Computed values

compound & space group & system & method & index of refraction n at a wavelength of 589 nm accounting for electron-hole attraction \\
\hline
hexagonal HSY & No. 187 & +0.8% biaxial strain in the (11-20) plane & HSE06+BSE & 3.000 \\